First-principles data

When Sr3AtO7 (space group Cm, No. 8) is calculated with r2SCAN meta-GGA, the spin splitting between the valence band edges is 0.10 eV and the energy of the other spin channel's band edge above the conduction band minimum is 0.11 eV.
We ran r²SCAN+U+rVV10 on C10H18MnN4O10 (space group C2/m, No. 12) and found that its spin splitting between the valence band edges is 1.42 eV and its energy of the other spin channel's band edge above the conduction band minimum is 0.01 eV.
When KMnNpO6 (space group P312, No. 149) is calculated with r²SCAN+U, the spin splitting between the valence band edges is 0.29 eV and the energy of the other spin channel's band edge above the conduction band minimum is 0.09 eV.
When Ac6PuO12 (space group R-3) is calculated with r²SCAN+U, the spin splitting between the valence band edges is 0.29 eV and the energy of the other spin channel's band edge above the conduction band minimum is 0.73 eV.
We ran r2SCAN meta-GGA on Ra3Gd2MoO9 (space group P-3m1, No. 164) and found that its spin splitting between the valence band edges is 0.43 eV and its energy of the other spin channel's band edge above the conduction band minimum is 0.05 eV.
We ran r2SCAN meta-GGA on Nd2US5 (space group Pnma, No. 62) and found that its spin splitting between the valence band edges is 1.09 eV and its energy of the other spin channel's band edge above the conduction band minimum is 0.33 eV.
We ran r²SCAN+U on CaFePoO6 (space group P-31c, No. 163) and found that its spin splitting between the valence band edges is 0.64 eV and its energy of the other spin channel's band edge above the conduction band minimum is 0.33 eV.
We ran r²SCAN+U on K3UNb2O9 (space group P-3m1, No. 164) and found that its spin splitting between the valence band edges is 0.91 eV and its energy of the other spin channel's band edge above the conduction band minimum is 0.04 eV.
When Na14Fe2O9 (space group P-1, No. 2) is calculated with r²SCAN+U, the spin splitting between the valence band edges is 1.39 eV and the energy of the other spin channel's band edge above the conduction band minimum is 0.17 eV.
When Rb2TaNiS4 (space group Fddd, No. 70) is calculated with r²SCAN+rVV10, the spin splitting between the valence band edges is 0.38 eV and the energy of the other spin channel's band edge above the conduction band minimum is 1.37 eV.
When titanium sesquisulfate (space group P-1, No. 2) is calculated with r²SCAN+U, the spin splitting between the valence band edges is 2.48 eV and the energy of the other spin channel's band edge above the conduction band minimum is 0.66 eV.
When CsNaUCl6 (space group P-31c, No. 163) is calculated with r²SCAN+U, the spin splitting between the valence band edges is 1.56 eV and the energy of the other spin channel's band edge above the conduction band minimum is 0.91 eV.
We ran r²SCAN+U on LiMn2SbO6 (space group R3, No. 146) and found that its spin splitting between the valence band edges is 1.90 eV and its energy of the other spin channel's band edge above the conduction band minimum is 1.01 eV.
We ran r²SCAN+U on MgCrF4 (space group C2/c) and found that its spin splitting between the valence band edges is 4.21 eV and its energy of the other spin channel's band edge above the conduction band minimum is 0.45 eV.
We ran r²SCAN+rVV10 on C14H16CoN6O4S2 (space group P-1, No. 2) and found that its spin splitting between the valence band edges is 0.42 eV and its energy of the other spin channel's band edge above the conduction band minimum is 0.51 eV.
When Ce6ZnSi2S14 (space group P3) is calculated with r2SCAN meta-GGA, the spin splitting between the valence band edges is 1.31 eV and the energy of the other spin channel's band edge above the conduction band minimum is 0.24 eV.